First-principles data

PET-OMat-S (machine-learned potential) gives Fe in I4/mmm a unit cell volume of 22.59 Å³ and a number of atoms in the cell of 2.
PBE predicts that zinc-blende GeC in F-43m has a volume of the conventional unit cell of 98.38 Å³ and a number of atoms in the cell of 8.
vdW-DF-cx predicts that ZnAl2Se4 in I-4 has a cell volume of 331.1 Å³, a number of formula units Z of 2 and a volume per atom of 23.65 Å³.
PBE predicts that RbLiBe2Cl6 in P1 has a volume of the conventional unit cell of 248.7 Å³ and a number of atoms in the cell of 10.